Computed values

Compound & Space group & System & Theory & Result \\
\hline
(110)-oriented Ti4CN3 surface & P2/c, #13 & 7.6-Å-thick slab & PBEsol+DMFT & electronic specific-heat coefficient γ 6.656 mJ/(mol K²) \\
Mo2Sb3 & C2/m & - & DFT (r2SCAN) & energy above the ground-state hull 14 meV per atom; cohesive energy E_c 3.77 eV/atom; N(E_F) 0.31 per eV per atom; bare Sommerfeld coefficient 3.65 mJ/(mol K²); ρ_calc 8.71 g/cm³; formation enthalpy with spin-orbit coupling 0.016 eV/atom \\
C10H22MgO2 & C2/c, #15 & - & r2SCAN+rVV10 & S_vib(50 K) 38 J/(mol K); S_vib(100 K) 105 J/(mol K); S_vib(200 K) 228 J/(mol K); S_vib(298 K) 326 J/(mol K); S_vib(600 K) 595 J/(mol K); S_vib(1000 K) 882 J/(mol K) \\
KInP2O7 & P21/c & - & DFT (r2SCAN) & S_vib(50 K) 21 J/(mol K); S_vib(100 K) 65 J/(mol K); S_vib(200 K) 146 J/(mol K); S_vib(298 K) 212 J/(mol K); S_vib(600 K) 362 J/(mol K); S_vib(1000 K) 490 J/(mol K) \\
Y4P2Se & R-3m, #166 & - & r2SCAN+rVV10 & energy above the ground-state hull 41 meV per atom; cohesive energy E_c 5.58 eV/atom; N(E_F) 0.38 per eV per atom; bare Sommerfeld coefficient 6.30 mJ/(mol K²); ρ_calc 4.68 g/cm³ \\
Ba5Gd8Zn4O21 & I4/m, #87 & - & DFT (r2SCAN) & S_vib(50 K) 87 J/(mol K); S_vib(100 K) 293 J/(mol K); S_vib(200 K) 684 J/(mol K); S_vib(298 K) 988 J/(mol K); S_vib(600 K) 1596 J/(mol K); S_vib(1000 K) 2067 J/(mol K) \\
Rb3Ag2CoCl9 & P-3m1, #164 & - & r2SCAN+U+rVV10 & energy above the ground-state hull 22 meV per atom; N(E_F) 0.26 per eV per atom; bare Sommerfeld coefficient 9.0 mJ/(mol K²); ρ_calc 3.76 g/cm³ \\
HfPtGa6 & R-3m, #166 & - & DFT (r2SCAN) & energy above the ground-state hull 101 meV per atom; cohesive energy E_c 3.98 eV/atom; N(E_F) 0.28 per eV per atom; bare Sommerfeld coefficient 5.36 mJ/(mol K²); ρ_calc 8.98 g/cm³; formation enthalpy with spin-orbit coupling -0.340 eV/atom \\